DFT results

When BaNiPdP4 (space group I-4m2) is calculated with HSE06, the unit cell volume (14 atoms) is 259.6 Å³ and the volume per atom is 18.54 Å³. We ran r²SCAN on LaC (lanthanum carbide) (space group C2/m) and found that its conventional cell volume (Z = 4) is 161.9 Å³ and its volume per atom is 20.24 Å³. We ran r²SCAN+U on Cu4Fe2O5 (space group Pc) and found that its cell volume (Z = 2) is 308.4 Å³ and its volume per atom is 14.02 Å³. We ran r²SCAN on Y2Sc2As3S (space group Cmmm) and found that its unit-cell volume is 353.3 Å³, its number of formula units Z is 2 and its volume per atom is 22.08 Å³. We ran r²SCAN on La4Y2O9 (lanthanum yttrium oxide) (space group R3) and found that its unit-cell volume (hexagonal axes, Z = 3) is 696.9 Å³. When B1 ScP is calculated with PBEsol, the unit cell volume is 144.9 Å³ and the number of atoms in the cell is 8. When Cr3Te (space group Fm-3m) is calculated with MACE-MPA-0 (machine-learned potential), the volume of the unit cell (16 atoms) is 216.7 Å³ and the volume per atom is 13.55 Å³. We ran PET-OMat-S (machine-learned potential) on Ga2Te2S (space group Cc) and found that its unit cell volume (Z = 4) is 627.5 Å³.